Calculated properties

At the DFT (r2SCAN) level, orthorhombic Pt₂Ti in Immm shows a unit cell volume of 91.50 Å³ and a number of formula units Z of 2.
At the PET-OMat-S (machine-learned potential) level, orthorhombic AlB₂Cu₂ in Cmmm shows a unit cell volume (Z = 2) of 106.4 Å³.
According to r2SCAN+rVV10, Cu2MgSiSe4 in Pmn21 has a unit cell volume of 347.0 Å³ and a number of formula units Z of 2.
At the optB88-vdW level, rhombohedral C₂NPZr₆ in R3 shows a unit cell volume (hexagonal axes, Z = 3) of 494.2 Å³.